Computed values

## RbW2O6 [Fd-3m]
DFT (PBEsol) results
cell volume: 1100 Å³
number of atoms in the cell: 72
volume per atom: 15.28 Å³

## dimolybdenum trioxide [R-3c]
r²SCANh results
cell volume (hexagonal axes, Z = 6): 321.0 Å³
volume per atom: 10.70 Å³

## AlB4Sb5 [R3m]
DFT (PBEsol) results
cell volume (hexagonal axes, 30 atoms): 590.6 Å³

## ScK2SbTe2S2 [P2/m]
SevenNet-0+D3(BJ) (machine-learned potential) results
cell volume: 231.6 Å³
number of formula units Z: 1